crystal & symmetry & theory & unit cell volume (hexagonal axes, Z = 3) [Å³] & volume per atom [Å³] \\
\hline
rhombohedral U2SbTe & R-3m, rhombohedral & r²SCAN+rVV10 & 367.3 & 30.61 \\